cubic perovskite ScRh3B by r²SCAN -> inverse absorption coefficient α⁻¹ at 30.4 nm from time-dependent density functional theory 11.1 nm, inverse absorption coefficient α⁻¹ at 58.4 nm from time-dependent density functional theory 6.3 nm, 30.4 nm reflectivity calculated with time-dependent DFT 2.2 %, 58.4 nm reflectivity calculated with time-dependent DFT 16.3 %
Nb2CS MAX phase in P6_3/mmc, #194 by LDA -> inverse absorption coefficient α⁻¹ at 30.4 nm from time-dependent density functional theory 7.5 nm, inverse absorption coefficient α⁻¹ at 58.4 nm from time-dependent density functional theory 7.9 nm, 30.4 nm reflectivity calculated with time-dependent DFT 3.7 %, 58.4 nm reflectivity calculated with time-dependent DFT 27.2 %
willemite-II Si3N4 in I-43d, #220 by r²SCAN -> inverse absorption coefficient α⁻¹ at 30.4 nm from time-dependent density functional theory 28.7 nm, inverse absorption coefficient α⁻¹ at 58.4 nm from time-dependent density functional theory 5.9 nm, 30.4 nm reflectivity calculated with time-dependent DFT 1.06 %, 58.4 nm reflectivity calculated with time-dependent DFT 38.5 %
hexagonal EuCl3 by LDA -> inverse absorption coefficient α⁻¹ at 30.4 nm from time-dependent density functional theory 48.4 nm, inverse absorption coefficient α⁻¹ at 58.4 nm from time-dependent density functional theory 9.7 nm, 30.4 nm reflectivity calculated with time-dependent DFT 0.64 %, 58.4 nm reflectivity calculated with time-dependent DFT 8.6 %, α⁻¹(30.4 nm)/α⁻¹(58.4 nm) 5.0
Cl1 H2 La1 S2 in P2_1/m, #11 by LDA -> inverse absorption coefficient α⁻¹ at 30.4 nm from time-dependent density functional theory 86.9 nm, inverse absorption coefficient α⁻¹ at 58.4 nm from time-dependent density functional theory 11.1 nm, 30.4 nm reflectivity calculated with time-dependent DFT 0.50 %, 58.4 nm reflectivity calculated with time-dependent DFT 6.4 %, α⁻¹(30.4 nm)/α⁻¹(58.4 nm) 7.9